First-principles data

- Ba2La2Ge4O13 in C2/c: r²SCAN first-order pressure coefficient of the electronic gap 53.1 meV/GPa, computed band-gap deformation potential dE_g/d ln V -3.80 eV, computed volume deformation potential of the minimum direct band gap -3.95 eV, bulk modulus 71.5 GPa